LaNbSe$_{4}$ (I$\bar{4}$2m) by r²SCAN+rVV10 -> total spin moment 0.00 μB/formula unit
1T-Gd2CCl2 (P-3m1) by TASK (remark: other calculations of this phase find no net moment) -> total magnetic moment per formula unit 14.0 μB
HfAu$_{9}$ (C2/m) by DFT-r2SCAN -> magnetic moment 0.00 μB per formula unit
GeS2F12 (Pnnm) by r²SCAN+rVV10 -> magnetic moment 0.00 μB per formula unit
Nd2Co3Al9 (Cmcm) by DFT-r2SCAN (remark: 4f moments left out) -> total spin moment 0.00 μB per formula unit
BaY2Se4 (C2/m) by HSEsol -> net moment 0.00 μB/formula unit
Gd$_{6}$As$_{2}$PSb$_{3}$ (C2/m) by DFT-PBEsol (remark: another spin order may be lower) -> magnetic moment 41.85 μB/formula unit
Be$_{6}$B$_{2}$O$_{9}$ (P2$_{1}$) by DFT-r2SCAN -> total spin moment 0.00 μB per formula unit
CaSc$_{4}$O$_{6}$ (Cmcm) by DFT-r2SCAN -> total magnetic moment 0.00 μB per formula unit
A15 trivanadium silicide (Pm$\bar{3}$n) by DFT-PBE -> total magnetic moment 0.00 μB/formula unit
orthorhombic magnesium silicon nitride (Pna2$_{1}$) by r²SCAN+rVV10 -> total spin moment per formula unit 0.00 μB
K7LiSi8 (Pa-3) by DFT-r2SCAN -> net moment per formula unit 0.00 μB
FeCoAs (Pnma) by DFT-r2SCAN -> net magnetisation 2.41 μB per formula unit
BiCuP$_{2}$Te$_{6}$ (R$\bar{3}$) by r²SCAN+rVV10 -> total magnetic moment per formula unit 0.00 μB
Cu2Zn2O3 (Pca21) by DFT-r2SCAN -> magnetic moment 0.00 μB/formula unit
MnGa$_{3}$Nb$_{11}$MoO$_{36}$ (P1) by DFT-r2SCAN (remark: the magnetic order is undecided) -> total spin moment per formula unit 5.00 μB
Cu2FeGaS4 (P2221) by DFT-r2SCAN -> net magnetic moment 0.00 μB per formula unit
cerium diphosphide (P2$_{1}$/c) by DFT-r2SCAN -> total magnetic moment per formula unit 0.97 μB
Sc$_{12}$Ni$_{5}$In (Immm) by DFT-r2SCAN -> magnetic moment per formula unit 0.00 μB
CaLa$_{2}$Y$_{4}$ (R$\bar{3}$m) by DFT-r2SCAN -> net moment 0.00 μB/formula unit
tantalum(IV) iodide (C2/m) by HSE06+D3 -> magnetic moment 0.00 μB/formula unit
Bi$_{2}$RuFeO$_{6}$ (C2/m) by DFT-r2SCAN (remark: another spin order may be lower) -> magnetic moment 5.95 μB per formula unit
RbNaIn$_{2}$Te$_{4}$ (P4/mcc) by r²SCAN+rVV10 -> magnetic moment 0.00 μB per formula unit
K$_{5}$AuSb$_{2}$ (Pmmn) by r²SCAN+rVV10 -> magnetic moment 0.00 μB per formula unit
Tm$_{2}$SnTe (R$\bar{3}$m) by r²SCAN+rVV10 (remark: 4f moments left out) -> magnetic moment 0.00 μB per formula unit
Ti$_{4}$Co$_{2}$Pt$_{3}$ (P$\bar{3}$m1) by DFT-r2SCAN -> net magnetisation 3.72 μB per formula unit
Tl$_{2}$PbSnS$_{4}$ (I$\bar{4}$2m) by r²SCAN+rVV10 -> total magnetic moment 0.00 μB per formula unit
CsZr2Te3 (P-6m2) by DFT-r2SCAN (remark: the magnetic order is undecided) -> net moment per formula unit 1.13 μB
NaTi$_{2}$O$_{4}$ (P1) by r²SCAN+U -> total magnetic moment per formula unit 1.00 μB
Na2S4O6·2H2O (C2) by r²SCAN+rVV10 -> total spin moment 0.00 μB per formula unit
LiTiSiAs (P4/nmm) by DFT-r2SCAN -> net magnetic moment 0.00 μB/formula unit
FeTaNbO$_{6}$ (Cm) by DFT-r2SCAN (remark: another spin order may be lower) -> magnetic moment 4.00 μB per formula unit